Simulation summary

At the DFT-HSE06 level, Tl2PbI4 (space group C2/m) shows a volume of the unit cell of 630.9 Å³, a number of formula units Z of 2 and a volume per atom of 45.06 Å³.
According to DFT-PBE, Pb6HgZnS8 (space group P2/m) has a volume of the unit cell of 428.9 Å³ and a number of formula units Z of 1.
At the DFT-r2SCAN level, Sc3Ag4Si4 (space group Immm) shows a volume of the unit cell of 386.3 Å³, a number of formula units Z of 2 and a volume per atom of 17.56 Å³.
According to DFT-r2SCAN, ScMnGe2 (space group Pbam) has a volume of the unit cell (Z = 12) of 801.1 Å³.
According to optB88-vdW, rock-salt LiF has a volume of the unit cell of 65.20 Å³ and a number of atoms in the cell of 8.
At the r2SCAN+rVV10 level, SbAsSe4 (space group P-3m1) shows a volume of the unit cell of 148.2 Å³ and a number of atoms in the cell of 6.
At the optB88-vdW level, SiSn (space group R-3m) shows a volume of the unit cell (hexagonal axes) of 338.3 Å³ and a number of formula units Z of 6.
At the DFT-r2SCAN level, beta-Co shows a volume of the unit cell of 43.44 Å³ and a number of atoms in the cell of 4.
According to DFT-PBEsol, MgSn2Bi2 (space group Cmc21) has a volume of the unit cell (Z = 4) of 559.5 Å³ and a volume per atom of 27.97 Å³.
According to LAK, CaCuTeF (space group P4/nmm) has a volume of the unit cell of 155.9 Å³ and a number of formula units Z of 2.
At the DFT-r2SCAN level, Li11ZrSb5 (space group Cm) shows a volume of the unit cell (Z = 2) of 715.7 Å³.
At the DFT-r2SCAN level, Ni8Pt2Sb (space group C2/m) shows a volume of the unit cell (Z = 2) of 268.6 Å³.
At the MS-PBEl level, RbHS (space group Cmcm) shows a volume of the unit cell (Z = 4) of 345.4 Å³.
At the DFT-r2SCAN level, Pd2RhSn (space group I-4m2) shows a volume of the unit cell of 126.0 Å³ and a number of atoms in the cell of 8.
According to DFT-r2SCAN, FeHfO3 (space group Cmcm) has a volume of the unit cell of 205.4 Å³ and a number of atoms in the cell of 20.
According to DFT-r2SCAN, BaB4O7 (space group Pnma) has a volume of the unit cell of 426.7 Å³ and a number of formula units Z of 4.
According to PBE+D3(BJ), HfReS2Se2 (space group P3m1) has a volume of the unit cell of 123.1 Å³, a number of formula units Z of 1 and a volume per atom of 20.52 Å³.
According to PET-OMat-S+D3(BJ) (machine-learned potential), AgAlS2 (space group R-3m) has a volume of the unit cell (hexagonal axes, 12 atoms) of 231.0 Å³.
At the DFT-r2SCAN level, ZnSnSb2 (space group I-42d) shows a volume of the unit cell of 505.1 Å³ and a number of atoms in the cell of 16.
According to GFN1-xTB (tight binding), GeSi3 (space group P2/m) has a volume of the unit cell of 180.2 Å³ and a number of formula units Z of 2.
At the DFT-r2SCAN level, Mg3CrAu12 (space group P4/mmm) shows a volume of the unit cell (16 atoms) of 276.0 Å³.
According to DFT-PBEsol, Mg3CuO4 (space group Pm-3m) has a volume of the unit cell (8 atoms) of 73.99 Å³.
According to PET-OMat-S (machine-learned potential), Ir4Ga3Ge (space group P4/mmm) has a volume of the unit cell (8 atoms) of 115.8 Å³ and a volume per atom of 14.47 Å³.
According to DFT-r2SCAN, CoZn3 (space group I4/mmm) has a volume of the unit cell (16 atoms) of 202.2 Å³ and a volume per atom of 12.64 Å³.